Crystal & Space group & Method & Result \\
\hline
AgIr(SO4)2 & C2/m & r2SCAN & unit cell volume (24 atoms) 301.4 Å³; volume per atom 12.56 Å³ \\
Ni2Ga3 & P-3m1 & r2SCAN & cell volume V (5 atoms) 67.95 Å³; volume per atom 13.59 Å³ \\